Within r2SCAN+rVV10, C₁₀H₂₂Cl₄N₂Pd (No. 14) is found to have an average Bader volume per N atom of 10.3 Å3, an average Bader volume per H atom of 5.8 Å3, an average Bader volume per Pd atom of 19.8 Å3, an average Bader volume per C atom of 7.9 Å3 and an average Bader volume per Cl atom of 28.9 Å3.

RhRuSrGe₂ (No. 119) was studied in r2SCAN meta-GGA, where its average Bader volume per Sr atom equals 18.0 Å3, its average Bader volume per Ru atom equals 19.9 Å3, its average Bader volume per Rh atom equals 20.0 Å3 and its average Bader volume per Ge atom equals 18.9 Å3.

AlMg₄La₁₅ (No. 123) was studied in r2SCAN meta-GGA, where its average Bader volume per La atom equals 33.8 Å3, its average Bader volume per Mg atom equals 30.5 Å3 and its average Bader volume per Al atom equals 38.2 Å3.

Within r2SCAN meta-GGA, Re₇U₄Si₆ (No. 229) is found to have an average Bader volume per U atom of 17.7 Å3, an average Bader volume per Re atom of 17.4 Å3 and an average Bader volume per Si atom of 14.2 Å3.

Within r2SCAN meta-GGA, IrFe₃ (No. 166) is found to have an average Bader volume per Fe atom of 11.1 Å3 and an average Bader volume per Ir atom of 17.9 Å3.

FrRb3Au4 (R-3m) was studied in r2SCAN meta-GGA, where its average Bader volume per Fr atom equals 38.3 Å3, its average Bader volume per Rb atom equals 27.5 Å3 and its average Bader volume per Au atom equals 42.0 Å3.

Within r2SCAN+rVV10, BiAu₂Te (No. 166) is found to have an average Bader volume per Au atom of 23.9 Å3, an average Bader volume per Bi atom of 24.2 Å3 and an average Bader volume per Te atom of 25.5 Å3.

Al₈ZnIr₂ (No. 12) was studied in r2SCAN meta-GGA, where its average Bader volume per Ir atom equals 38.9 Å3, its average Bader volume per Zn atom equals 20.1 Å3 and its average Bader volume per Al atom equals 8.5 Å3.

In₂Ag₂Ba (No. 62) was studied in r2SCAN meta-GGA, where its average Bader volume per Ba atom equals 28.4 Å3, its average Bader volume per Ag atom equals 26.1 Å3 and its average Bader volume per In atom equals 26.8 Å3.

ZnIrFe₂ (No. 123) was studied in r2SCAN meta-GGA, where its average Bader volume per Fe atom equals 11.0 Å3, its average Bader volume per Ir atom equals 19.0 Å3 and its average Bader volume per Zn atom equals 11.0 Å3.

SrRh3Al2 (P6/mmm) was studied in r2SCAN meta-GGA, where its average Bader volume per Sr atom equals 17.9 Å3, its average Bader volume per Rh atom equals 24.5 Å3 and its average Bader volume per Al atom equals 7.0 Å3.

Within r2SCAN meta-GGA, La4AuZn3 (P4/mmm) is found to have an average Bader volume per La atom of 25.0 Å3, an average Bader volume per Au atom of 31.3 Å3 and an average Bader volume per Zn atom of 27.0 Å3.

Zr2Ni3CuIn2 (P3m1) was studied in r2SCAN meta-GGA, where its average Bader volume per Zr atom equals 14.4 Å3, its average Bader volume per Ni atom equals 15.7 Å3, its average Bader volume per Cu atom equals 15.3 Å3 and its average Bader volume per In atom equals 18.9 Å3.

Al₂GaNi₆ (No. 164) was studied in r2SCAN meta-GGA, where its average Bader volume per Ni atom equals 13.2 Å3, its average Bader volume per Ga atom equals 11.7 Å3 and its average Bader volume per Al atom equals 5.5 Å3.

Mg₂₃La₆ (No. 225) was studied in r2SCAN meta-GGA, where its average Bader volume per La atom equals 33.2 Å3 and its average Bader volume per Mg atom equals 24.9 Å3.

Pt₈Te (No. 139) was studied in r2SCAN meta-GGA, where its average Bader volume per Pt atom equals 16.0 Å3 and its average Bader volume per Te atom equals 15.8 Å3.

Cu₆YGe₂ (No. 123) was studied in r2SCAN meta-GGA, where its average Bader volume per Y atom equals 15.6 Å3, its average Bader volume per Cu atom equals 12.7 Å3 and its average Bader volume per Ge atom equals 19.1 Å3.

Within r2SCAN meta-GGA, Zn₄AgTi₃ (No. 47) is found to have an average Bader volume per Ti atom of 12.2 Å3, an average Bader volume per Ag atom of 18.4 Å3 and an average Bader volume per Zn atom of 17.2 Å3.

PdBi4 (P4/nbm) was studied in r2SCAN+rVV10, where its average Bader volume per Pd atom equals 20.4 Å3 and its average Bader volume per Bi atom equals 29.6 Å3.

NiMg₂Ca (No. 63) was studied in r2SCAN meta-GGA, where its average Bader volume per Ca atom equals 16.0 Å3, its average Bader volume per Mg atom equals 14.1 Å3 and its average Bader volume per Ni atom equals 43.2 Å3.

In₂ZnY₃ (No. 164) was studied in r2SCAN meta-GGA, where its average Bader volume per Y atom equals 18.3 Å3, its average Bader volume per Zn atom equals 27.4 Å3 and its average Bader volume per In atom equals 34.8 Å3.

Zn₄TiZr₅ (No. 123) was studied in r2SCAN meta-GGA, where its average Bader volume per Zr atom equals 18.2 Å3, its average Bader volume per Ti atom equals 16.9 Å3 and its average Bader volume per Zn atom equals 20.2 Å3.

AgLa₄C (No. 15) was studied in r2SCAN meta-GGA, where its average Bader volume per La atom equals 31.0 Å3, its average Bader volume per Ag atom equals 38.0 Å3 and its average Bader volume per C atom equals 18.2 Å3.

CsRbGeTe2Se (C2/m) was studied in r2SCAN+rVV10, where its average Bader volume per Cs atom equals 41.6 Å3, its average Bader volume per Rb atom equals 30.3 Å3, its average Bader volume per Ge atom equals 18.7 Å3, its average Bader volume per Te atom equals 55.6 Å3 and its average Bader volume per Se atom equals 40.0 Å3.

Within r2SCAN+U, U₂MgBa₃O₉ (No. 164) is found to have an average Bader volume per Ba atom of 23.5 Å3, an average Bader volume per Mg atom of 4.8 Å3, an average Bader volume per U atom of 14.7 Å3 and an average Bader volume per O atom of 14.5 Å3.

Sc2RhPtGa4 (Amm2) was studied in r2SCAN meta-GGA, where its average Bader volume per Sc atom equals 11.4 Å3, its average Bader volume per Rh atom equals 21.5 Å3, its average Bader volume per Pt atom equals 24.1 Å3 and its average Bader volume per Ga atom equals 16.3 Å3.

Ag₅Br₇ (No. 2) was studied in r2SCAN+rVV10, where its average Bader volume per Ag atom equals 19.0 Å3 and its average Bader volume per Br atom equals 29.5 Å3.

Within r2SCAN meta-GGA, Ru₂Sr₂Si₂C (No. 12) is found to have an average Bader volume per Sr atom of 18.7 Å3, an average Bader volume per Ru atom of 21.7 Å3, an average Bader volume per Si atom of 22.2 Å3 and an average Bader volume per C atom of 14.1 Å3.

Within r2SCAN meta-GGA, Na₂K₄Si₆O₁₅ (No. 15) is found to have an average Bader volume per K atom of 20.8 Å3, an average Bader volume per Na atom of 9.1 Å3, an average Bader volume per Si atom of 2.8 Å3 and an average Bader volume per O atom of 18.6 Å3.

Within r2SCAN meta-GGA, Al₂Rh₅As (No. 55) is found to have an average Bader volume per Rh atom of 17.2 Å3, an average Bader volume per Al atom of 5.4 Å3 and an average Bader volume per As atom of 12.7 Å3.

Within r2SCAN meta-GGA, Au₁₂Cu₆Ni (No. 148) is found to have an average Bader volume per Ni atom of 11.5 Å3, an average Bader volume per Cu atom of 11.4 Å3 and an average Bader volume per Au atom of 17.7 Å3.

Np₂PdRbS₄ (No. 63) was studied in r2SCAN meta-GGA, where its average Bader volume per Rb atom equals 25.8 Å3, its average Bader volume per Pd atom equals 19.6 Å3, its average Bader volume per Np atom equals 20.6 Å3 and its average Bader volume per S atom equals 27.7 Å3.